First-principles data

| Formula | Symmetry | System | Functional | Remark | Result |
|---|---|---|---|---|---|
| NiRhIr | I4mm | - | r2SCAN meta-GGA | - | Ni–Ir nearest-neighbor distance 2.56 Å; Ni–Rh nearest-neighbor distance 2.60 Å |
| tetragonal In$_{5}$N$_{4}$P | I$\bar{4}$m2, No. 119 | - | MACE-MPA-0 (machine-learned potential) | - | lowest zone-center optical phonon frequency (negative if imaginary) 48.11 1/cm |
| tetragonal Ta$_{2}$FePtSn$_{2}$ | I$\bar{4}$2d, No. 122 | - | r2SCAN+SOC | The undoped crystal's own electrons and holes change the coefficient by 10 μV/K or more up to 10¹⁹ per cm³ at 900 K, and the second set's often at heavier doping and lower temperature too. Those values hang on the gap, and on giving electrons and holes the same relaxation time. HSE06 gives these bands a gap of 1.33 eV | S (undoped, τ ∝ 1/DOS, 600 K) -761 μV K⁻¹; S (undoped, τ ∝ 1/DOS, 900 K) -493 μV K⁻¹ |
| hexagonal LaY$_{2}$P$_{3}$ | P6$_{3}$/mmc, No. 194 | - | r2SCAN+rVV10 | - | volume 24.2 A^3/atom |
| AuBi | Cmcm | - | vdW-DF | - | volume 28.8 A^3/atom |
| tetragonal Rb$_{2}$VBr$_{4}$Cl$_{2}$ | I4/mmm, No. 139 | - | r2SCAN+U+rVV10 shifted to the HSE06 gap | - | ordinary refractive index at 589 nm 2.24; refractive index along the c axis at 589 nm 2.57 |
| cubic TaAg$_{3}$ | Fm$\bar{3}$m, No. 225 | - | mBEEF | - | density of electronic states g(E) within roughly 0.2 eV on either side of the Fermi level 0.414 states/eV per atom; mean Fermi speed 4.696 10⁵ m/s |
| SrSc2Mg9 | R-3m | - | r2SCAN meta-GGA | - | avg. Bader vol. (Sr) 23.1 Å^3; avg. Bader vol. (Sc) 19.7 Å^3; avg. Bader vol. (Mg) 20.2 Å^3 |
| Rb2PbO3 | Pnma | O vacancy, site 8d at 0.01 0.12 0.73 | r2SCAN with HSE06 band edges | further charges may be stable | (1+/2+) charge transition level above the VBM 1.32 eV; (1+/2+) charge transition level below the CBM 1.41 eV; (0/1+) charge transition level above the VBM 1.59 eV; donor ionization energy (0/1+) 1.15 eV |
| tetragonal CaCuGe$_{3}$ | I4mm, No. 107 | - | r2SCAN meta-GGA | - | avg. Bader vol. (Ca) 14.3 Å^3; avg. Bader vol. (Cu) 16.0 Å^3; avg. Bader vol. (Ge) 21.6 Å^3 |
| Sr2In2O5 | - | (100) film, about 14 Å thick (on the ordered crystal's own axes), with Pb for the outermost Sr | HSE06 hybrid DFT | - | ionization potential (IP) 5.42 eV |
| hexagonal BaAs | P$\bar{6}$2m, No. 189 | - | r2SCAN+rVV10 | - | avg. Bader vol. (Ba) 30.9 Å^3; avg. Bader vol. (As) 40.6 Å^3 |